Computed values

Task: estimate the r²SCAN+rVV10 result for P4_2/mbc PdSe(110) covered by Fm-3m Li2Se(111).
Answer: closest atomic contact across the interface 2.62 Å

Q: What does r²SCAN+rVV10 give for I4/mmm Bi2O2Te(112) covered by P4/mmm NbIr(101)?
A: The closest atomic contact across the interface is 1.92 Å.

Q: What does r²SCAN+rVV10 give for F-43m LiAlGe(110) covered by Pnma Ni2Si(001)?
A: The closest atomic contact across the interface is 2.31 Å and the dipole potential step across the interface is 1.04 eV.

Task: estimate the r²SCAN+rVV10 result for P63/mmc VP(10-10) on R-3m RbNdSe2(0001).
Answer: closest atomic contact across the interface 3.36 Å and dipole potential step across the interface 2.74 eV

Task: estimate the r²SCAN+rVV10 result for Pnma Sb2Se3(100) covered by Fddd TiSi2(001).
Answer: closest atomic contact across the interface 2.35 Å and dipole potential step across the interface -0.893 eV

Task: estimate the r²SCAN+rVV10 result for P-4m2 InGaP2(001) [zincblende (100)] on R-3m Cs2O(10-14).
Answer: closest atomic contact across the interface 1.79 Å

Task: estimate the r²SCAN+rVV10 result for R3m NiS(11-20) on P3121 Te(10-10).
Answer: closest atomic contact across the interface 2.52 Å and dipole potential step across the interface 0.67 eV

Task: estimate the r²SCAN+rVV10 result for C2/m TaSb2(10-1) on Fm-3m Rb2S(111).
Answer: closest atomic contact across the interface 2.54 Å and dipole potential step across the interface 2.63 eV

Q: What does r²SCAN+rVV10 give for P6/mmm VB2(10-11) on I-42d CuGaS2(101)?
A: The closest atomic contact across the interface is 1.82 Å and the dipole potential step across the interface is -0.17 eV.

Q: What does r²SCAN+rVV10 give for I4/mcm Ir3Si(001) covered by I4_1md NbP(001)?
A: The closest atomic contact across the interface is 2.60 Å.

Task: estimate the r²SCAN+rVV10 result for R-3m RbSmSe2(10-14) covered by P-6m2 MoP(10-11).
Answer: closest atomic contact across the interface 2.65 Å and dipole potential step across the interface 1.33 eV

Q: What does r²SCAN+rVV10 give for Im-3 CoSb3(110) covered by F-43m GaN(110)?
A: The closest atomic contact across the interface is 1.92 Å.